Simulation summary

Compound, Symmetry, Theory, Result
Th3P4-type La3S4, -, PBEsol, unit cell volume (Z = 4) 638.1 Å³
CuMn2(AsO4)2, "P-1, no. 2", r2SCAN+U, unit cell volume (13 atoms) 165.5 Å³
La2Pd3Cd intermetallic, "Pnma, no. 62", r2SCAN, unit cell volume (24 atoms) 541.7 Å³
MgAu2Al intermetallic, "P6_3/mmc, no. 194", r2SCAN, cell volume (Z = 2) 142.9 Å³
ordered CaZn0.75Hg0.25As, "P1, no. 1", HSE06, unit cell volume (12 atoms) 285.4 Å³
Pd5Ni4 intermetallic, "Immm, no. 71", r2SCAN, volume of the conventional unit cell (Z = 2) 238.7 Å³
Sn2Si2CGe3, "Amm2, no. 38", PBE, unit-cell volume (Z = 2) 357.1 Å³
Fe2Co3Pd3 intermetallic, "P-1, no. 2", PBEsol, unit cell volume 99.31 Å³; number of atoms in the cell 8
Bi4Sb4SeSTe10, "P1, no. 1", SevenNet-l3i5+D3(BJ) (machine-learned potential), cell volume 629.9 Å³; number of formula units Z 1
Sc4Ga4Ti7GeNb4Sb4O48, Cm, r2SCAN, volume of the conventional unit cell 1580 Å³; number of formula units Z 2; volume per atom 10.97 Å³
TaRh2 intermetallic, "Immm, no. 71", BEEF-vdW, unit cell volume (Z = 2) 93.27 Å³
Heusler TiCo2Sn, -, PET-OMat-S (machine-learned potential), unit-cell volume (Z = 4) 225.3 Å³
ScB3O6, "Ibam, no. 72", r2SCAN, conventional cell volume (40 atoms) 356.0 Å³
Hg3SI, "Pm-3m, no. 221", WC, unit cell volume (Z = 1) 144.8 Å³
LaPdSn intermetallic, "P-62m, no. 189", PET-OMat-S (machine-learned potential), volume of the unit cell (9 atoms) 219.1 Å³
Sc3CuZn3Si2, P-62m, PBEsol, cell volume (Z = 1) 142.1 Å³